r2SCAN+SOC predicts that loellingite iron diarsenide (remark: The undoped crystal's own electrons and holes change the coefficient by 10 μV/K or more up to 10¹⁹ per cm³ at 600 K and up to 10²⁰ at 900 K, and the second set's often at heavier doping and lower temperature too. Those values, of which some even have their sign reversed, hang on the gap, and on giving electrons and holes the same relaxation time. r2SCAN usually makes a gap too narrow. HSE06 gives these bands a gap of 1.29 eV) has a σ_c/τ (undoped, 300 K) of 0.00043 ×10¹⁸ per Ω m s, a σ_c/τ (undoped, 600 K) of 0.16 ×10¹⁸ per Ω m s and a σ_c/τ (undoped, 900 K) of 1.5 ×10¹⁸ per Ω m s.
r2SCAN+SOC predicts that SrMgSn in Pnma, no. 62 (remark: The undoped crystal's own electrons and holes change the coefficient by 10 μV/K or more up to 10¹⁹ per cm³ at 300 K, up to 10²⁰ at 600 K and up to 10²⁰ at 900 K, and the second set's often at heavier doping and lower temperature too. Those values, of which some even have their sign reversed, hang on the overlap, and on giving electrons and holes the same relaxation time. r2SCAN can close a real gap. HSE06 gives these bands no gap) has a σ_c/τ (undoped, 300 K) of 1.5 ×10¹⁸ per Ω m s, a σ_c/τ (undoped, 600 K) of 4.6 ×10¹⁸ per Ω m s and a σ_c/τ (undoped, 900 K) of 8.9 ×10¹⁸ per Ω m s.
r2SCAN+SOC gives CoSbP in P2_1/c, no. 14 (remark: The undoped crystal's own electrons and holes change the coefficient by 10 μV/K or more up to 10¹⁸ per cm³ at 300 K, up to 10¹⁹ at 600 K and up to 10²⁰ at 900 K, and the second set's often at heavier doping and lower temperature too. Those values hang on the gap, and on giving electrons and holes the same relaxation time. r2SCAN usually makes a gap too narrow. HSE06 gives these bands a gap of 0.28 eV) an undoped σ/τ along the least conducting axis at 300 K of 0.026 ×10¹⁸ per Ω m s, an undoped σ/τ along the least conducting axis at 600 K of 0.66 ×10¹⁸ per Ω m s and an undoped σ/τ along the least conducting axis at 900 K of 3.0 ×10¹⁸ per Ω m s.
r2SCAN+SOC gives CuMg14AlO16 in P4/mmm, no. 123 (remark: The undoped crystal's own electrons and holes change the coefficient by 10 μV/K or more up to 10¹⁹ per cm³ at 900 K, and the second set's often at heavier doping and lower temperature too. Those values, of which some even have their sign reversed, hang on the gap, and on giving electrons and holes the same relaxation time. r2SCAN usually makes a gap too narrow. HSE06 gives these bands a gap of 2.36 eV) an electrical conductivity per relaxation time σ/τ of the undoped material at 600 K of 0.00083 ×10¹⁸ per Ω m s and an electrical conductivity per relaxation time σ/τ of the undoped material at 900 K of 0.029 ×10¹⁸ per Ω m s.
HSE06+SOC gives BaMgSi in P4/nmm an intrinsic electrical conductivity in the a direction divided by the relaxation time at 300 K of 32 ×10¹⁸ per Ω m s, an intrinsic electrical conductivity in the a direction divided by the relaxation time at 600 K of 35 ×10¹⁸ per Ω m s, an intrinsic electrical conductivity in the a direction divided by the relaxation time at 900 K of 38 ×10¹⁸ per Ω m s, a σ_c/τ (undoped, 300 K) of 10 ×10¹⁸ per Ω m s, a σ_c/τ (undoped, 600 K) of 10 ×10¹⁸ per Ω m s and a σ_c/τ (undoped, 900 K) of 11 ×10¹⁸ per Ω m s.
r2SCAN+SOC gives ScGeSe3 in Cmc2_1, no. 36 (remark: The undoped crystal's own electrons and holes change the coefficient by 10 μV/K or more up to 10²¹ per cm³ at 300 K, up to 10²¹ at 600 K and up to 10²¹ at 900 K, and the second set's often at heavier doping and lower temperature too. Those values, of which some even have their sign reversed, hang on the overlap, and on giving electrons and holes the same relaxation time. r2SCAN can close a real gap. HSE06 gives these bands no gap) a σ_c/τ (undoped, 300 K) of 210 ×10¹⁸ per Ω m s, a σ_c/τ (undoped, 600 K) of 200 ×10¹⁸ per Ω m s and a σ_c/τ (undoped, 900 K) of 200 ×10¹⁸ per Ω m s.
r2SCAN+SOC gives Ag5AuF6 in C2/m, no. 12 (remark: The undoped crystal's own electrons and holes change the coefficient by 10 μV/K or more up to 10¹⁸ per cm³ at 600 K and up to 10²⁰ at 900 K, and the second set's often at heavier doping and lower temperature too. Those values, of which some even have their sign reversed, hang on the gap, and on giving electrons and holes the same relaxation time. r2SCAN usually makes a gap too narrow. HSE06 gives these bands a gap of 1.76 eV) a conductivity-to-relaxation-time ratio (undoped, most conductive direction, 600 K) of 0.017 ×10¹⁸ per Ω m s, a conductivity-to-relaxation-time ratio (undoped, most conductive direction, 900 K) of 0.30 ×10¹⁸ per Ω m s, a σ_2/τ (undoped, 600 K) of 0.011 ×10¹⁸ per Ω m s, a σ_2/τ (undoped, 900 K) of 0.18 ×10¹⁸ per Ω m s, an undoped σ/τ along the least conducting axis at 600 K of 0.0065 ×10¹⁸ per Ω m s and an undoped σ/τ along the least conducting axis at 900 K of 0.12 ×10¹⁸ per Ω m s.
HSE06+SOC gives BaAuScSe3 in P2_1/m, no. 11 a conductivity-to-relaxation-time ratio (undoped, most conductive direction, 600 K) of 0.0022 ×10¹⁸ per Ω m s, a conductivity-to-relaxation-time ratio (undoped, most conductive direction, 900 K) of 0.060 ×10¹⁸ per Ω m s, a σ_2/τ (undoped, 600 K) of 0.0013 ×10¹⁸ per Ω m s, a σ_2/τ (undoped, 900 K) of 0.037 ×10¹⁸ per Ω m s, an undoped σ/τ along the least conducting axis at 600 K of 0.00021 ×10¹⁸ per Ω m s and an undoped σ/τ along the least conducting axis at 900 K of 0.0048 ×10¹⁸ per Ω m s.
HSE06+SOC gives Ag2InGaTe2Se2 in C2, no. 5 a conductivity-to-relaxation-time ratio (undoped, most conductive direction, 600 K) of 0.00021 ×10¹⁸ per Ω m s, a conductivity-to-relaxation-time ratio (undoped, most conductive direction, 900 K) of 0.010 ×10¹⁸ per Ω m s, a σ_2/τ (undoped, 600 K) of 0.00020 ×10¹⁸ per Ω m s, a σ_2/τ (undoped, 900 K) of 0.0098 ×10¹⁸ per Ω m s, an undoped σ/τ along the least conducting axis at 600 K of 0.00018 ×10¹⁸ per Ω m s and an undoped σ/τ along the least conducting axis at 900 K of 0.0089 ×10¹⁸ per Ω m s.
r2SCAN+SOC predicts that SrCuBi in P6_3/mmc, no. 194 (remark: The undoped crystal's own electrons and holes change the coefficient by 10 μV/K or more up to 10¹⁹ per cm³ at 300 K, up to 10²⁰ at 600 K and up to 10²⁰ at 900 K, and the second set's often at heavier doping and lower temperature too. Those values, of which some even have their sign reversed, hang on the overlap, and on giving electrons and holes the same relaxation time. r2SCAN can close a real gap) has an intrinsic electrical conductivity in the a direction divided by the relaxation time at 300 K of 9.4 ×10¹⁸ per Ω m s, an intrinsic electrical conductivity in the a direction divided by the relaxation time at 600 K of 14 ×10¹⁸ per Ω m s, an intrinsic electrical conductivity in the a direction divided by the relaxation time at 900 K of 20 ×10¹⁸ per Ω m s, a σ_c/τ (undoped, 300 K) of 1.8 ×10¹⁸ per Ω m s, a σ_c/τ (undoped, 600 K) of 2.9 ×10¹⁸ per Ω m s and a σ_c/τ (undoped, 900 K) of 4.5 ×10¹⁸ per Ω m s.
r2SCAN+SOC gives Mg8ZnN6 in P6_3/mcm, no. 193 an electrical conductivity per relaxation time σ/τ of the undoped material at 900 K of 0.00088 ×10¹⁸ per Ω m s.
r2SCAN+SOC gives HoP5 in P21/m (remark: The undoped crystal's own electrons and holes change the coefficient by 10 μV/K or more up to 10¹⁹ per cm³ at 600 K and up to 10²⁰ at 900 K, and the second set's often at heavier doping and lower temperature too. Those values, of which some even have their sign reversed, hang on the gap, and on giving electrons and holes the same relaxation time. r2SCAN usually makes a gap too narrow. In the DFT code and without spin-orbit coupling, HSE06 gives these bands a gap of 0.67 eV) an undoped σ/τ along the least conducting axis at 300 K of 0.0028 ×10¹⁸ per Ω m s, an undoped σ/τ along the least conducting axis at 600 K of 0.15 ×10¹⁸ per Ω m s and an undoped σ/τ along the least conducting axis at 900 K of 0.78 ×10¹⁸ per Ω m s.
r2SCAN+SOC gives SrYCuTe3 in Cmcm (remark: The undoped crystal's own electrons and holes change the coefficient by 10 μV/K or more up to 10¹⁹ per cm³ at 900 K, and the second set's often at heavier doping and lower temperature too. Those values hang on the gap, and on giving electrons and holes the same relaxation time. r2SCAN usually makes a gap too narrow. HSE06 gives these bands a gap of 0.97 eV) an electrical conductivity per relaxation time σ/τ of the undoped material at 600 K of 0.0056 ×10¹⁸ per Ω m s and an electrical conductivity per relaxation time σ/τ of the undoped material at 900 K of 0.089 ×10¹⁸ per Ω m s.
r2SCAN+SOC gives Bi3InO7 in C222_1, no. 20 (remark: The undoped crystal's own electrons and holes change the coefficient by 10 μV/K or more up to 10¹⁹ per cm³ at 300 K, up to 10²⁰ at 600 K and up to 10²¹ at 900 K, and the second set's often at heavier doping and lower temperature too. Those values, of which some even have their sign reversed, hang on the gap, and on giving electrons and holes the same relaxation time. r2SCAN usually makes a gap too narrow. HSE06 gives these bands a gap of 0.39 eV) an intrinsic electrical conductivity in the a direction divided by the relaxation time at 300 K of 0.17 ×10¹⁸ per Ω m s, an intrinsic electrical conductivity in the a direction divided by the relaxation time at 600 K of 3.7 ×10¹⁸ per Ω m s, an intrinsic electrical conductivity in the a direction divided by the relaxation time at 900 K of 10 ×10¹⁸ per Ω m s, a σ_bb/τ at zero doping and T = 300 K of 0.033 ×10¹⁸ per Ω m s, a σ_bb/τ at zero doping and T = 600 K of 0.61 ×10¹⁸ per Ω m s and a σ_bb/τ at zero doping and T = 900 K of 1.6 ×10¹⁸ per Ω m s.
r2SCAN+SOC predicts that CdZnO2 in Pmn2_1, no. 31 (remark: The undoped crystal's own electrons and holes change the coefficient by 10 μV/K or more up to 10¹⁹ per cm³ at 600 K and up to 10²⁰ at 900 K, and the second set's often at heavier doping and lower temperature too. Those values, of which some even have their sign reversed, hang on the gap, and on giving electrons and holes the same relaxation time. r2SCAN usually makes a gap too narrow. HSE06 gives these bands a gap of 1.47 eV) has an electrical conductivity per relaxation time σ/τ of the undoped material at 300 K of 0.0018 ×10¹⁸ per Ω m s, an electrical conductivity per relaxation time σ/τ of the undoped material at 600 K of 0.18 ×10¹⁸ per Ω m s and an electrical conductivity per relaxation time σ/τ of the undoped material at 900 K of 0.98 ×10¹⁸ per Ω m s.
r2SCAN+SOC predicts that ErNiBC in P4/nmm (remark: The undoped crystal's own electrons and holes change the coefficient by 10 μV/K or more up to 10²¹ per cm³ at 300 K, up to 10²¹ at 600 K and up to 10²¹ at 900 K, and the second set's often at heavier doping and lower temperature too. Those values, of which some even have their sign reversed, hang on the overlap, and on giving electrons and holes the same relaxation time. r2SCAN can close a real gap) has an electrical conductivity per relaxation time σ/τ of the undoped material at 300 K of 260 ×10¹⁸ per Ω m s, an electrical conductivity per relaxation time σ/τ of the undoped material at 600 K of 250 ×10¹⁸ per Ω m s and an electrical conductivity per relaxation time σ/τ of the undoped material at 900 K of 250 ×10¹⁸ per Ω m s.